First-principles data

monoclinic HfO$_2$(10$\bar{1}$) on a CaZn$_2$As$_2$(10$\bar{1}$1) substrate by r2SCAN+rVV10 => work of separation 1.05 J m-2, shortest film–substrate distance 1.98 Å, interfacial dipole -0.476 eV
MgAu(110) on a PbS(100) substrate by r2SCAN+rVV10 (remark: this method failed a lab check: work of separation) => work of separation 0.80 J m-2
BAs(111)B on a HgF$_2$(111) substrate by r2SCAN+rVV10 => work of separation 2.65 J m-2, shortest film–substrate distance 1.32 Å, interfacial dipole -1.34 eV
LaS(100) on a Ba$_3$Nb$_2$O$_8$(01$\bar{1}$2) substrate by r2SCAN+rVV10 (remark: this method failed a lab check: work of separation) => work of separation 0.751 J m-2